Simulation summary

r2SCAN+rVV10 and r2SCAN gives Ba₂TeF₂ [I4/mmm] a strongest IR peak position of 208 1/cm, a highest infrared intensity among the vibrational modes of 581 km/mol, a total IR intensity of 1249 km/mol and a highest polar longitudinal optical phonon frequency of 337 1/cm.

r2SCAN and HSE06 predicts that CaPtF5 [C2/c] has a strongest IR peak position of 558 1/cm, a highest infrared intensity among the vibrational modes of 638 km/mol, a total IR intensity of 2041 km/mol and a highest polar longitudinal optical phonon frequency of 668 1/cm.

DFT-r2SCAN predicts that BaSrMo₂O₈ [I-4m2] has a strongest IR peak position of 826 1/cm, a highest infrared intensity among the vibrational modes of 3230 km/mol, a total IR intensity of 6977 km/mol and a highest polar longitudinal optical phonon frequency of 933 1/cm.

DFT-r2SCAN predicts that BaY₂MgO₅ [Immm] has a strongest IR peak position of 296 1/cm, a highest infrared intensity among the vibrational modes of 1711 km/mol, a total IR intensity of 6830 km/mol and a highest polar longitudinal optical phonon frequency of 851 1/cm.

r2SCAN+U and HSE06 gives NiS₃O₉ [Cc] a strongest IR peak position of 1215 1/cm, a highest infrared intensity among the vibrational modes of 1050 km/mol, a total IR intensity of 7447 km/mol and a highest polar longitudinal optical phonon frequency of 1380 1/cm.

r2SCAN+rVV10 and r2SCAN gives Ba₄As₂S [I-42d] a strongest IR peak position of 99 1/cm, a highest infrared intensity among the vibrational modes of 535 km/mol, a total IR intensity of 2340 km/mol and a highest polar longitudinal optical phonon frequency of 207 1/cm.

DFT-r2SCAN predicts that Cs₂S₂O₈ [P2₁/c] has a strongest IR peak position of 1253 1/cm, a highest infrared intensity among the vibrational modes of 1102 km/mol, a total IR intensity of 4332 km/mol and a highest polar longitudinal optical phonon frequency of 1324 1/cm.

r2SCAN+rVV10 and r2SCAN predicts that K₂S₅ [P2₁2₁2₁] has a strongest IR peak position of 480 1/cm, a highest infrared intensity among the vibrational modes of 73.3 km/mol, a total IR intensity of 593 km/mol and a highest polar longitudinal optical phonon frequency of 502 1/cm.